## monoclinic PtAg2H2 (space group C2/m, No. 12)
PBE results
conventional cell volume: 121.4 Å³
number of atoms in the cell: 10

## Sr2Cu3AgAs4 (space group P-4m2)
r2SCAN results
conventional cell volume: 194.6 Å³
number of formula units Z: 1
volume per atom: 19.46 Å³

## triclinic Li8SeS3O16 (space group P1, No. 1)
SevenNet-0 (machine-learned potential) results
conventional cell volume (Z = 1): 354.7 Å³

## Sr5Nb4O15 (space group P-3c1)
HSE06 results
conventional cell volume (48 atoms): 636.5 Å³

## cubic PbZrO3 (space group Pm-3m)
MACE-MPA-0 (machine-learned potential) results
conventional cell volume (Z = 1): 74.46 Å³

## hexagonal GdLuPb (space group P6_3/mmc, No. 194)
r2SCAN results
conventional cell volume: 168.7 Å³
number of formula units Z: 2

## triclinic C12H18Cd2Cl4N6Te2 (space group P-1, No. 2)
HSE06+D3(BJ) results
conventional cell volume: 559.4 Å³
number of atoms in the cell: 44

## Sr2AgPd3Al4 (space group P-4m2)
r2SCAN results
conventional cell volume: 205.1 Å³
number of formula units Z: 1
volume per atom: 20.51 Å³

## ScIn8 (space group I4/mmm)
r2SCAN results
conventional cell volume (Z = 2): 446.2 Å³

## delta-LiV2O5
MACE-MPA-0 (machine-learned potential) results
conventional cell volume (32 atoms): 426.5 Å³

## proustite silver thioarsenite
r2SCAN results
conventional cell volume (hexagonal axes, Z = 6): 911.8 Å³
volume per atom: 21.71 Å³

## Ta2Cu (space group P4/nmm)
r2SCAN results
conventional cell volume (6 atoms): 95.82 Å³
volume per atom: 15.97 Å³

## cubic sodium thioantimonate (space group I-43m, No. 217)
PBE results
conventional cell volume (16 atoms): 381.7 Å³

## Ba5Bi2O2 (space group C2/m)
r2SCAN results
conventional cell volume: 629.7 Å³
number of atoms in the cell: 18
volume per atom: 34.98 Å³

## rhombohedral Zn3CdTe3Se (space group R3m, No. 160)
Stillinger-Weber (force field) results
conventional cell volume (hexagonal axes): 677.2 Å³
number of atoms in the cell: 24

## trigonal PbCdSnS3 (space group P3m1, No. 156)
HSE06 results
conventional cell volume (6 atoms): 142.5 Å³

## monoclinic SnPbSi4C2Ge4 (space group Cm, No. 8)
SevenNet-0 (machine-learned potential) results
conventional cell volume: 494.9 Å³
number of atoms in the cell: 24

## cubic Ti2NbZn (space group Fm-3m, No. 225)
PBEsol results
conventional cell volume (Z = 4): 252.7 Å³

## LaPtCuGa5 (space group Imm2)
r2SCAN results
conventional cell volume: 289.0 Å³
number of atoms in the cell: 16
volume per atom: 18.06 Å³

## orthorhombic Hf2ZrSe6 (space group Immm, No. 71)
PBE results
conventional cell volume: 423.1 Å³
number of atoms in the cell: 18

## orthorhombic K2Ag2HfTe4 (space group C222, No. 21)
r2SCAN+rVV10 results
conventional cell volume (18 atoms): 593.5 Å³

## rhombohedral magnesium hafnate (space group R3c, No. 161)
r2SCAN0 results
conventional cell volume (hexagonal axes): 336.0 Å³
number of formula units Z: 6

## tetragonal hafnium titanate (space group I4_1md, No. 109)
r2SCAN results
conventional cell volume: 275.5 Å³
number of atoms in the cell: 24

## monoclinic Ge4Si5C3 (space group Cm, No. 8)
OFR2 results
conventional cell volume (24 atoms): 448.3 Å³
volume per atom: 18.68 Å³